DFT results

According to DFT-r2SCAN, NiSr<sub>2</sub>Ba<sub>6</sub> in No. 225 has an energy above the ground-state hull of 34 meV atom⁻¹, a cohesive energy E<sub>c</sub> of 2.27 eV per atom and a mass density of 3.40 g/cm^3. At the DFT-r2SCAN level, Ag2HgSiO4 in Fmm2 shows a ΔE<sub>f</sub> of -1.22 eV per atom. According to optB88-vdW, Pt3Cu5 in R-3m has a ΔE<sub>f</sub> of -0.13 eV per atom. According to HSE06 + SOC, the interface of Cd<sub>0.25</sub>Zn<sub>0.75</sub>Te with MgTe<sub>0.3125</sub>Se<sub>0.6875</sub> grown on GaSb(001) has a barrier height for electrons going from Cd0.25Zn0.75Te to MgTe0.3125Se0.6875 of 0.020 eV, a barrier height for holes going from Cd0.25Zn0.75Te to MgTe0.3125Se0.6875 of 1.103 eV, a theoretical energy gap of Cd0.25Zn0.75Te of 1.725 eV and a theoretical energy gap of MgTe0.3125Se0.6875 of 2.848 eV. According to DFT-HSE06, substitutional hafnium on the calcium site (site 2 of 3) in AuCa<sub>5</sub>Si<sub>2</sub> in No. 69 (1/20 substitution) has a mean density of states in a window of roughly ±0.4 eV centred on E<sub>F</sub> of 0.428 states/eV per atom. At the DFT-r2SCAN level, BaCo4N2 in Immm shows a cell volume per atom of 19.5 Å^3/atom. At the DFT-r2SCAN level, BaMgAsF in P4/nmm shows a phonon contribution to the Helmholtz free energy (T = 50 K) of 32 meV atom⁻¹, a phonon contribution to the Helmholtz free energy (T = 100 K) of 28 meV atom⁻¹, a phonon contribution to the Helmholtz free energy (T = 200 K) of 9 meV atom⁻¹, a phonon contribution to the Helmholtz free energy (T = 298 K) of -20 meV atom⁻¹, a phonon contribution to the Helmholtz free energy (T = 600 K) of -153 meV atom⁻¹ and a phonon contribution to the Helmholtz free energy (T = 1000 K) of -388 meV atom⁻¹. According to DFT-r2SCAN, Pt<sub>6</sub>NiCo in No. 123 has a first-neighbor distance r(Co–Pt) of 2.73 Å, a first-neighbor distance r(Ni–Pt) of 2.73 Å and a Pt–Pt nearest-neighbor distance of 2.73 Å. At the DFT-r2SCAN level, MgNi6Sn in P-6m2 shows a cell volume per atom of 12.2 Å^3/atom. According to DFT-HSE06, C<sub>7</sub>H<sub>3</sub>NO<sub>6</sub>U in No. 19 has a theoretical VBM–CBM gap of 4.69 eV. According to DFT-r2SCAN, Sr2ZnSi2O7 in P-421m has an average Sr vibrational frequency ω<sub>av</sub> of 133 cm^-1, an average Zn vibrational frequency ω<sub>av</sub> of 196 cm^-1, an average Si vibrational frequency ω<sub>av</sub> of 590 cm^-1 and an average O vibrational frequency ω<sub>av</sub> of 478 cm^-1. According to r2SCAN+rVV10 with HSE06 band edges, substitutional indium on the cadmium site in BeCdTe<sub>2</sub> in No. 122 has a number of unpaired electrons (q = +1) of 0.00, a number of unpaired electrons (q = 0) of 1 and a number of unpaired electrons (q = -1) of 0.00. According to PBEsol+DMFT, Al<sub>5</sub>NbW<sub>2</sub> in No. 139 (keeping the Ti<sub>2</sub>NbAl<sub>5</sub> lattice) has a max. long-lived d moment (PM state) of 0.090 μB, a largest instantaneous d-shell magnetic moment of 1.727 μB and a quasiparticle mass enhancement of 1.027. According to r2SCAN+SOC, the (110) AlZn<sub>3</sub>Zr<sub>4</sub> surface in No. 123 (d<sub>slab</sub> = 8.6 Å) has a work function φ of 3.84 eV. At the r2SCAN+rVV10 level, Rb3AcBi2S6 in C2/m shows an Ac 5f PDOS per atom integrated over occupied states of 0.5, an occupied Ac 5f band centre relative to the VBM of -2.92 eV, a S 3p PDOS per atom integrated over occupied states of 4.9 and an occupied S 3p band centre relative to the VBM of -1.40 eV. According to r2SCAN+rVV10, C<sub>12</sub>H<sub>16</sub>Cl<sub>2</sub>O<sub>3</sub>S in No. 2 has an average electron effective mass of 3.00 m0. At the DFT-r2SCAN level, FeAl2B2 in P4/mbm shows a Fe 3d PDOS per atom integrated over occupied states of 7.0, a Fe 3d-band center vs. E<sub>F</sub> (occupied states) of -1.76 eV, an Al 3p PDOS per atom integrated over occupied states of 1.8, an Al 3p-band center vs. E<sub>F</sub> (occupied states) of -5.98 eV, a B 2p PDOS per atom integrated over occupied states of 2.8 and a B 2p-band center vs. E<sub>F</sub> (occupied states) of -4.45 eV. At the SevenNet-l3i5 (machine-learned potential) level, In<sub>2</sub>ScLaO<sub>6</sub> in No. 148 (keeping the LaAlIn<sub>2</sub>O<sub>6</sub> lattice) shows a frequency of the lowest Γ-point optical mode (negative values denote imaginary frequencies) of 105.3 cm^-1. According to DFT-PBEsol, the (130) Hf<sub>4</sub>BN<sub>2</sub> surface in No. 63 has a work function φ of 3.63 eV. At the r2SCAN+rVV10 level, C<sub>10</sub>H<sub>16</sub>O<sub>4</sub>S<sub>2</sub> in No. 2 shows a ratio of bulk modulus to shear modulus of 2.34, a longitudinal acoustic velocity of 4.05 km s⁻¹, a transverse speed of sound of 2.11 km s⁻¹, an average sound velocity of 2.36 km s⁻¹, a Debye characteristic temperature of 340 K and a minimum lattice thermal conductivity of 1.1 W m⁻¹ K⁻¹. According to DFT-r2SCAN, FeHf<sub>6</sub>Se<sub>2</sub> in No. 189 has a d(log moment)/d(log volume) of 5.00 and a bulk modulus under hydrostatic loading of 136 GPa. At the DFT-r2SCAN level, GaCu<sub>2</sub>SmSr<sub>2</sub>O<sub>7</sub> in No. 46 (remark: 4f levels left out) shows an energy above the ground-state hull of 0.0 meV atom⁻¹, a mass density of 6.17 g/cm^3 and a total magnetic moment without the 4f contribution of 0.00 μB per formula unit. According to r2SCAN+rVV10 with HSE06 band edges, Ga vacancy in Cu3Ga3Te4Se2 in C2 (site 4c at 0.21 0.99 0.47) (remark: further charges may be stable) has a number of unpaired electrons (q = -2) of 1 and a number of unpaired electrons (q = -3) of 0.00. At the DFT-r2SCAN level, MoRh5 in Cmmm shows a theoretical VBM–CBM gap of 0.00 eV. According to r2SCAN shifted to the HSE06 gap, dicesium neptunate in No. 139 has a photon energy at which the direct absorption coefficient reaches 1 μm⁻¹ of 4.04 eV, a theoretical optical absorption onset relative to E<sub>g</sub> of 0.72 eV, a photon energy at which the direct absorption coefficient reaches 10 μm⁻¹ of 4.11 eV, a 589 nm absorption coefficient due to k-conserving transitions of 0.00 per μm and a limiting efficiency of a 0.5-micrometre-thick solar cell based on the direct absorption spectrum of 0.0 %. According to DFT-r2SCAN, the (211) surface of HoNiC2 in Amm2 (no spin) has a surface energy of 1.83 J m-2. At the DFT-r2SCAN level, A15 Mo3Si in Pm-3n shows a Fermi-surface rms of the electron group velocity of 0.66 ×10⁶ m/s, a ħω_ln of 25 meV, an Allen–Dynes root-mean-square phonon frequency ω<sub>2</sub> of 27 meV, a λ⟨(ħω)²⟩ of 310 meV², a λ-weighted median phonon energy of 25 meV and an energy of the highest-frequency phonon mode of 44 meV. At the r2SCAN+rVV10 level, NbK<sub>2</sub>I<sub>4</sub>Br<sub>2</sub> in No. 12 shows an effective electron mass in the b direction of 1.2 m0 and an electron m* (∥ a) of 1.8 m0. At the DFT-r2SCAN level, SnHg<sub>6</sub>P<sub>4</sub>Cl<sub>6</sub> in No. 198 shows a stiffness matrix element C<sub>11</sub> of 82.0 GPa, a stiffness matrix element C<sub>12</sub> of 28.1 GPa and a stiffness matrix element C<sub>44</sub> of 14.4 GPa. At the DFT-r2SCAN level, lithium niobite in No. 160 shows an average electron effective mass of 2.90 m0. According to DFT-r2SCAN, ZnAg<sub>2</sub>Sc in No. 216 has an Ag–Ag nearest-neighbor distance of 2.83 Å and a first-neighbor distance r(Sc–Zn) of 2.83 Å. At the DFT-r2SCAN level, Ti2PdPtAl2 in P-6m2 shows a ΔE<sub>f</sub> of -0.84 eV per atom.